Formula	Symmetry	Method	E(VB) − E(VB−1) [eV]
POF	P2_1, no. 4	r2SCAN+rVV10	2.40
lithium periodate (LiIO4)	P2_1/c, no. 14	r2SCAN	0.00
Cs3AgTe2O8	P-3m1	r2SCAN	0.00
barium germanate (BaGeO3)	P-62m, no. 189	r2SCAN	0.00
RbCuMgTe2	Cmme	r2SCAN+rVV10	0.03
magnesium telluride (MgTe)	Pm-3n, no. 223	r2SCAN+rVV10	0.00
TlPm(SO4)2	C2/m, no. 12	r2SCAN	0.03
C12H9Br2IN2Zn	P-1	r2SCAN+rVV10	0.14